DFT results

Crystal & Space group & Functional & Result \\
\hline
Rb2TeI6 & Fm-3m & DFT-PBEsol & unit cell volume (Z = 4) 1528 Å³ \\
yttrium hafnium nitride (YHf2N3) & P-3m1 & r²SCAN+D3(BJ)-ATM & unit-cell volume 74.10 Å³; number of formula units Z 1 \\